Computed values

| Compound | Symmetry | Theory | Cell volume (18 atoms) [Å³] |
|---|---|---|---|
| ClCs₂F₅Pt | I4mm | r²SCAN+SOC | 397.6 |